{"compound": "monoclinic Al₈AsN₄P₃", "space_group": "Cm", "method": "OFR2", "volume of the unit cell [Å³]": 474.6, "number of formula units Z": 2}
{"compound": "monoclinic zirconium trisulfide (ZrS₃)", "space_group": "P2₁/m", "method": "MS2", "volume of the unit cell [Å³]": 174.9, "number of formula units Z": 2}
{"compound": "tetragonal FeNi", "space_group": "P4/mmm", "method": "PBE", "volume of the unit cell (Z = 3) [Å³]": 67.90, "volume per atom [Å³]": 11.32}
{"compound": "tetragonal Al₄Cu₃Ni", "space_group": "P4/mmm", "method": "r2SCAN+rVV10", "volume of the unit cell (8 atoms) [Å³]": 99.96, "volume per atom [Å³]": 12.50}
{"compound": "orthorhombic HgNaO₄V", "space_group": "Cmcm", "method": "r2SCAN", "volume of the unit cell [Å³]": 395.9, "number of atoms in the cell": 28}
{"compound": "monoclinic Cs₁₂Hg₁₁Sb₁₂Se₃₆Zn", "space_group": "Cm", "method": "HSEsol", "volume of the unit cell [Å³]": 4550, "number of formula units Z": 2}
{"compound": "orthorhombic AsNb₈P₇", "space_group": "Cmm2", "method": "SevenNet-0 (machine-learned potential)", "volume of the unit cell [Å³]": 526.4, "number of formula units Z": 2}
{"compound": "tetragonal C₅Si₄Zr", "space_group": "I4̄", "method": "GFN1-xTB (tight binding)", "volume of the unit cell [Å³]": 241.7, "number of formula units Z": 2}
{"compound": "monoclinic AcAlCo", "space_group": "C2/m", "method": "r2SCAN", "volume of the unit cell [Å³]": 272.9, "number of atoms in the cell": 12, "volume per atom [Å³]": 22.74}
{"compound": "tetragonal La₂Mg", "space_group": "I4/mmm", "method": "mBEEF", "volume of the unit cell [Å³]": 193.8, "number of atoms in the cell": 6}
{"compound": "tetragonal CaCuN", "space_group": "P4₂/mmc", "method": "r2SCAN", "volume of the unit cell [Å³]": 90.84, "number of atoms in the cell": 6}
{"compound": "tetragonal Cu₂Se₄SnSr", "space_group": "I4̄2m", "method": "PET-MAD-S 1.6 (machine-learned potential)", "volume of the unit cell [Å³]": 405.6, "number of formula units Z": 2}
{"compound": "hexagonal Cu₂SnTi", "space_group": "P6₃/mmc", "method": "r2SCAN", "volume of the unit cell (8 atoms) [Å³]": 124.6, "volume per atom [Å³]": 15.58}
{"compound": "CsPbCl2Br", "space_group": "P4/mmm", "method": "PBE", "volume of the unit cell (5 atoms) [Å³]": 201.0, "volume per atom [Å³]": 40.20}
{"compound": "tetragonal iridium diselenide (IrSe₂)", "space_group": "P4₂/mnm", "method": "r2SCAN", "volume of the unit cell [Å³]": 124.9, "number of atoms in the cell": 6}
{"compound": "orthorhombic Al₂Ta₃Zr", "space_group": "Fmm2", "method": "PBEsol", "volume of the unit cell [Å³]": 422.4, "number of atoms in the cell": 24}
{"compound": "hexagonal C₂GePTi₄", "space_group": "P6̄m2", "method": "PBEsol", "volume of the unit cell (Z = 1) [Å³]": 101.4, "volume per atom [Å³]": 12.67}
{"compound": "orthorhombic NbRh₅", "space_group": "Cmmm", "method": "PET-OMAD-S (machine-learned potential)", "volume of the unit cell (12 atoms) [Å³]": 168.0}
{"compound": "trigonal Au₂CoSn₂", "space_group": "P3m1", "method": "PBEsol", "volume of the unit cell [Å³]": 94.92, "number of atoms in the cell": 5, "volume per atom [Å³]": 18.98}
{"compound": "Ba4Cu5Ag", "space_group": "R3m", "method": "r2SCAN", "volume of the unit cell (hexagonal axes, Z = 3) [Å³]": 901.2, "volume per atom [Å³]": 30.04}
{"compound": "tetragonal Ir₃LaP", "space_group": "I4mm", "method": "r2SCAN", "volume of the unit cell (Z = 2) [Å³]": 174.5, "volume per atom [Å³]": 17.45}
{"compound": "orthorhombic HfO₈Ti₂Zr", "space_group": "Amm2", "method": "PBE", "volume of the unit cell [Å³]": 259.8, "number of formula units Z": 2}
{"compound": "Ta2Co2SiGe", "space_group": "Pm", "method": "PBEsol", "volume of the unit cell [Å³]": 83.48, "number of formula units Z": 1}
{"compound": "t-zirconium oxide", "method": "B3LYP", "volume of the unit cell [Å³]": 69.36, "number of formula units Z": 2, "volume per atom [Å³]": 11.56}
{"compound": "Cd4Bi2O", "space_group": "I4/mmm", "method": "r2SCAN", "volume of the unit cell (Z = 2) [Å³]": 333.9, "volume per atom [Å³]": 23.85}
{"compound": "Sn2SiGe3", "space_group": "Imm2", "method": "PBEsol", "volume of the unit cell (12 atoms) [Å³]": 312.5}
{"compound": "tetragonal Rh₆Te", "space_group": "P4/mmm", "method": "PBE", "volume of the unit cell (Z = 1) [Å³]": 113.0}
{"compound": "tetragonal CZGSe (Cu₂ZnGeSe₄)", "space_group": "I4̄", "method": "PBE0", "volume of the unit cell [Å³]": 353.4, "number of formula units Z": 2}
{"compound": "trigonal Cl₃CuLi₂", "space_group": "P3̄m1", "method": "WC", "volume of the unit cell [Å³]": 98.67, "number of formula units Z": 1}
{"compound": "tetragonal H₄IN", "space_group": "P4/nmm", "method": "BEEF-vdW", "volume of the unit cell [Å³]": 183.1, "number of atoms in the cell": 12}
{"compound": "Ni2GeS4", "space_group": "Fd-3m", "method": "vdW-DF3-opt1", "volume of the unit cell [Å³]": 927.7, "number of formula units Z": 8}
{"compound": "Ta2Pt9Ni", "space_group": "P4/mmm", "method": "HISS", "remark": "doubtful", "volume of the unit cell (Z = 1) [Å³]": 180.4, "volume per atom [Å³]": 15.03}